Calculations on La2 Ru3 Si1 (space group No. 166) with r2SCAN yield a stiffness matrix element C11 of 191 GPa, a stiffness matrix element C12 of 109 GPa, a stiffness matrix element C13 of 105 GPa, a stiffness matrix element C33 of 241 GPa, a stiffness matrix element C44 of 26.4 GPa and a stiffness matrix element C14 of -0.7 GPa. Calculations on CdC2O4 (space group P21/c) with r2SCAN yield a stiffness matrix element C46 of -11.8 GPa. Calculations on Ca1 Cl3 H4 N1 (space group No. 26) with r2SCAN yield a stiffness matrix element C11 of 65.0 GPa, a stiffness matrix element C12 of 16.0 GPa, a stiffness matrix element C13 of 15.9 GPa, a stiffness matrix element C22 of 38.6 GPa, a stiffness matrix element C23 of 22.4 GPa and a stiffness matrix element C33 of 40.3 GPa. Calculations on Ir13 Si9 Y4 (space group No. 59) with r2SCAN yield a stiffness matrix element C44 of 94.2 GPa, a stiffness matrix element C55 of 92.8 GPa and a stiffness matrix element C66 of 107 GPa. Calculations on Ca4 In2 O1 (space group No. 141) with r2SCAN yield a stiffness matrix element C11 of 91.9 GPa, a stiffness matrix element C12 of 22.8 GPa, a stiffness matrix element C13 of 31.4 GPa, a stiffness matrix element C33 of 83.4 GPa, a stiffness matrix element C44 of 45.9 GPa and a stiffness matrix element C66 of 43.0 GPa. Calculations on AlH3 (space group Fd-3m) with r2SCAN yield a stiffness matrix element C11 of 76.5 GPa, a stiffness matrix element C12 of 18.4 GPa and a stiffness matrix element C44 of 39.2 GPa. With r2SCAN, we obtain for PtCuZn4 (space group C2/m) a stiffness matrix element C46 of -0.6 GPa. Calculations on Zn2Si2As3P (space group C2) with r2SCAN yield a stiffness matrix element C11 of 149 GPa, a stiffness matrix element C12 of 57.7 GPa, a stiffness matrix element C13 of 37.8 GPa, a stiffness matrix element C22 of 129 GPa, a stiffness matrix element C23 of 56.1 GPa and a stiffness matrix element C33 of 149 GPa.